Calculated properties

r²SCAN run on Sc2RhPt (P4/mmm) finished: EFG tensor eigenvalue Vzz for Sc = -0.31 ×10²¹ V/m², Sc quadrupolar asymmetry parameter ηQ = 0.00, absolute value of eQV_zz/h at the scandium nucleus = 1.64 MHz, maximum scandium nuclear quadrupole resonance (NQR) frequency = 0.351 MHz, Rh quadrupolar asymmetry parameter ηQ = 0.00
r2SCAN+U run on Na2NiO3 (Fddd) finished: EFG tensor eigenvalue Vzz for Ni = 1.45 ×10²¹ V/m², Ni quadrupolar asymmetry parameter ηQ = 0.39, absolute value of eQV_zz/h at the nickel nucleus = 5.68 MHz, maximum nickel nuclear quadrupole resonance (NQR) frequency = 2.91 MHz
r2SCAN+rVV10 run on TlBi2Cl7 (P-1) finished: EFG tensor eigenvalue Vzz for Tl = 3.29 ×10²¹ V/m², Tl quadrupolar asymmetry parameter ηQ = 0.95
r²SCAN run on Pd2CuAg2 (C2/c) finished: EFG tensor eigenvalue Vzz for Pd = -1.71 ×10²¹ V/m², Pd quadrupolar asymmetry parameter ηQ = 0.99, absolute value of eQV_zz/h at the palladium nucleus = 27.3 MHz, maximum palladium nuclear quadrupole resonance (NQR) frequency = 7.22 MHz, EFG tensor eigenvalue Vzz for Cu = -1.21 ×10²¹ V/m², Cu quadrupolar asymmetry parameter ηQ = 0.51
r2SCAN+U run on Ti2O3 (Immm) finished: EFG tensor eigenvalue Vzz for Ti = 4.42 ×10²¹ V/m², Ti quadrupolar asymmetry parameter ηQ = 0.26, absolute value of eQV_zz/h at the titanium nucleus = 26.4 MHz, maximum titanium nuclear quadrupole resonance (NQR) frequency = 5.62 MHz
r²SCAN run on Re6IrPd (P-6m2) finished: EFG tensor eigenvalue Vzz for Pd = -2.48 ×10²¹ V/m², Pd quadrupolar asymmetry parameter ηQ = 0.00, absolute value of eQV_zz/h at the palladium nucleus = 39.6 MHz, maximum palladium nuclear quadrupole resonance (NQR) frequency = 11.9 MHz
r²SCAN run on HfRhIrGa (I-4m2) finished: EFG tensor eigenvalue Vzz for Ga = 0.70 ×10²¹ V/m², Ga quadrupolar asymmetry parameter ηQ = 0.00, absolute value of eQV_zz/h at the gallium nucleus = 2.90 MHz, maximum gallium nuclear quadrupole resonance (NQR) frequency = 1.45 MHz
r²SCAN run on SrRhAgAs (P4/nmm) finished: EFG tensor eigenvalue Vzz for Ag = 11.4 ×10²¹ V/m², Ag quadrupolar asymmetry parameter ηQ = 0.00, EFG tensor eigenvalue Vzz for As = -5.33 ×10²¹ V/m², As quadrupolar asymmetry parameter ηQ = 0.00, absolute value of eQV_zz/h at the arsenic nucleus = 40.1 MHz, maximum arsenic nuclear quadrupole resonance (NQR) frequency = 20.0 MHz
r2SCAN+rVV10 run on SrBiInCl6 (P-31c) finished: EFG tensor eigenvalue Vzz for Sr = 2.31 ×10²¹ V/m², Sr quadrupolar asymmetry parameter ηQ = 0.00, absolute value of eQV_zz/h at the strontium nucleus = 17.0 MHz, maximum strontium nuclear quadrupole resonance (NQR) frequency = 2.84 MHz, EFG tensor eigenvalue Vzz for Bi = 3.04 ×10²¹ V/m², Bi quadrupolar asymmetry parameter ηQ = 0.00
r²SCAN run on LiLu2IrO6 (P21/c) finished: EFG tensor eigenvalue Vzz for Li = 0.096 ×10²¹ V/m², absolute value of eQV_zz/h at the lithium nucleus = 0.093 MHz, maximum lithium nuclear quadrupole resonance (NQR) frequency = 0.047 MHz, EFG tensor eigenvalue Vzz for Lu = -21.3 ×10²¹ V/m², Lu quadrupolar asymmetry parameter ηQ = 0.84
r2SCAN+rVV10 run on C4H14CdCl2N2O5S (P21) finished: EFG tensor eigenvalue Vzz for Cd = -1.90 ×10²¹ V/m², Cd quadrupolar asymmetry parameter ηQ = 0.50, EFG tensor eigenvalue Vzz for S = -1.09 ×10²¹ V/m², S quadrupolar asymmetry parameter ηQ = 0.45, absolute value of eQV_zz/h at the sulfur nucleus = 1.84 MHz, maximum sulfur nuclear quadrupole resonance (NQR) frequency = 0.950 MHz
r²SCAN run on MgHgSi2As4 (I-4) finished: EFG tensor eigenvalue Vzz for Mg = 1.22 ×10²¹ V/m², Mg quadrupolar asymmetry parameter ηQ = 0.00, absolute value of eQV_zz/h at the magnesium nucleus = 5.86 MHz, maximum magnesium nuclear quadrupole resonance (NQR) frequency = 1.76 MHz, EFG tensor eigenvalue Vzz for As = -15.7 ×10²¹ V/m², As quadrupolar asymmetry parameter ηQ = 0.56